DFT results

| Compound | Symmetry | Case | Theory | Result |
|---|---|---|---|---|
| KTi2H2F11 | P-1 | (001) surface, ending in F over K, from the bulk band edges | r²SCAN | surface ionisation energy 9.9 eV |
| Sc6GeP2Te3 | C2/m | - | r²SCAN | interband imaginary permittivity ε″ at 0.5 eV 4.4; interband imaginary permittivity ε″ at 0.75 eV 2.7; interband imaginary permittivity ε″ at 1 eV 4.6; interband imaginary permittivity ε″ at 1.25 eV 7.1; interband imaginary permittivity ε″ at 1.5 eV 11; interband imaginary permittivity ε″ at 2 eV 12 |
| c-BN(110) covered by TiPt8 | - | - | r²SCAN | energy per unit interface area 3.30 J m-2 |
| orthorhombic Zn2GaTaN4 | Pmn21 | - | r²SCAN | √⟨u_a²⟩ of Zn at 298 K 0.077 angstrom; Zn rms displacement from equilibrium along b, ⟨u_b²⟩^(1/2), at 298 K 0.073 angstrom; rms vibrational amplitude of zinc in the c direction at 298 K 0.077 angstrom; √⟨u_a²⟩ of Ga at 298 K 0.062 angstrom; Ga rms displacement from equilibrium along b, ⟨u_b²⟩^(1/2), at 298 K 0.066 angstrom; rms vibrational amplitude of gallium in the c direction at 298 K 0.068 angstrom |